Simulation summary

hexagonal BaHOBr (space group P63mc, No. 186) | r²SCAN+D3(BJ) (remark: without LO-TO splitting) | highest zone-center phonon frequency: 3751 cm-1
orthorhombic Cu4BaS3 (space group Cmcm, No. 63) | r2SCAN meta-GGA (remark: has imaginary modes; without LO-TO splitting) | highest zone-center phonon frequency: 310 cm-1